Simulation summary

Compound & Space group & Theory & Unit cell volume (hexagonal axes, 24 atoms) [Å³] & Volume per atom [Å³] \\
\hline
rhombohedral FeF$_3$ & R$\bar{3}$c, #167 & r2SCAN+U & 307.7 & 12.82 \\